Nb<sub>2</sub>VSn in Ama2 / r2SCAN meta-GGA / net magnetization: 0.0 μB/atom
Ti<sub>4</sub>Ta<sub>2</sub>C<sub>5</sub> in C2/m / r2SCAN meta-GGA / net magnetization: 0.0 μB/atom
Al<sub>35</sub>SiAs<sub>36</sub> in P-3m1 / r2SCAN meta-GGA / net magnetization: 0.0 μB/atom
CaLaBiFeO<sub>6</sub> in Pc / r2SCAN meta-GGA / net magnetization: 0.4 μB/atom